| Formula | Space group | Case | Functional | WF [eV] |
|---|---|---|---|---|
| La6Rh5 | P-31m, no. 162 | (0001) surface plane | LDA | 3.31 |
| Mn2RuSi | F-43m, no. 216 | (111) surface plane, terminated by Mn over Si | r2SCAN | 3.11 |